Computed values

| Formula | Symmetry | Functional | Density ρ [g/cc] | Cohesive energy [eV per atom] |
|---|---|---|---|---|
| Nb2RbCsO6 | P-1, #2 | r²SCAN | 4.56 | 5.85 |